Computed values

hedenbergite (CaFeSi2O6) by revTPSS (remark: in its own antiferromagnetic order) -> net moment 0.00 μB/formula unit
Mg4SnAs2Se3 in I-4m2 by DFT-r2SCAN -> net moment 0.00 μB/formula unit
Co2Mn3O8 in Pmn21 by r²SCAN+U -> net moment 3.00 μB/formula unit
Ag2BiO3 in Pnn2 by DFT-r2SCAN -> net moment 0.00 μB/formula unit